Task: estimate the DFT (r2SCAN) result for Ga$_2$Mg$_5$Rh$_4$ (No. 2).
Answer: plasma frequency 4.50 eV, rms Fermi velocity 7.05 ×10⁵ m/s, resistivity times mean free path 17.8 ×10⁻¹⁶ Ω m², lowest plasma frequency 3.76 eV, highest plasma frequency 5.36 eV and resistivity times mean free path along best axis 13.2 ×10⁻¹⁶ Ω m²

Task: estimate the DFT (r2SCAN) result for Mn$_5$Nb$_4$Ta (No. 123).
Answer: colour CIELAB (L*) 84, colour CIELAB (a*) -1, colour CIELAB (b*) 1 and colour CIELAB (C*) 1

Q: What does r2SCAN+rVV10 and r2SCAN give for As$_3$Ga$_2$In (No. 9)?
A: The mean electronic permittivity is 12.02.

Q: What does DFT (r2SCAN) give for Ca2GaRhO5 (Cmc21)?
A: The largest longitudinal e is 1.71 C/m², the largest longitudinal d is 20.0 pC/N, the largest shear d is 19.3 pC/N, the size of hydrostatic d is 13.9 pC/N, the largest longitudinal g is 134 mV m/N and the largest thickness coupling k2 is 18.1 %.

Q: What does PET-OMAD-S (machine-learned potential) give for SbZn$_2$Zr (No. 119)?
A: The volume is 18.2 Å³/atom.

Q: What does DFT (r2SCAN) give for Re$_3$W$_5$ (No. 115)?
A: The volume is 15.6 Å³/atom.

Task: estimate the DFT (r2SCAN) result for a dilute As solute in Y2RhSi2 (C2/m) (remark: it replaces Si; with a chemical potential of -1.41 eV for the replaced atom).
Answer: heat of solution from its element -2.28 eV

Q: What does rVV10 give for HfS3 (P21/m)?
A: The lowest optical phonon at the zone centre (negative if imaginary) is 68.35 cm⁻¹.